DFT results

rhombohedral ytterbium oxide chloride (R3̄m, rhombohedral)
functional: r2SCAN
D_calc: 6.54 g/cm^3
energy relative to competing phases: -101 meV/atom
E_coh: 5.12 eV per atom

rhombohedral silver scandium sulfide AgScS₂ (R3̄m, rhombohedral)
functional: r2SCAN, of the electrons alone, at long wavelengths
Δn: 0.135
RI: 2.835